First-principles data

SevenNet-0 (machine-learned potential) run on Cl3 Cr1 (Pm-3m, cubic) (remark: not the ground state) finished: volume of the conventional unit cell (4 atoms) = 109.0 Å³
DFT (PBEsol) run on F6 Ga1 Tl1 (R-3, rhombohedral) finished: volume of the conventional unit cell (hexagonal axes) = 327.9 Å³, number of formula units Z = 3
DFT (PBEsol) run on Ge2 Pb1 Sn1 (Pmc21, orthorhombic) finished: volume of the conventional unit cell (Z = 2) = 238.5 Å³
BEEF-vdW run on Nb1 Ta6 (R-3, rhombohedral) finished: volume of the conventional unit cell (hexagonal axes) = 384.9 Å³, number of formula units Z = 3